Computed values

At the r2SCAN+rVV10 with HSE06 band edges level, Cu vacancy in CuAsO4 (C2/m) shows an unpaired-spin count for q = +3 of 0.00, an unpaired-spin count for q = +2 of 1, an unpaired-spin count for q = 0 of 1, an unpaired-spin count for q = -2 of 1 and an unpaired-spin count for q = -3 of 0.00.

According to r2SCAN+rVV10 with HSE06 band edges, Si on Ga's site in YGaS3 (Ama2) (remark: further charges may be stable) has an unpaired-spin count for q = +1 of 0.00 and an unpaired-spin count for q = 0 of 1.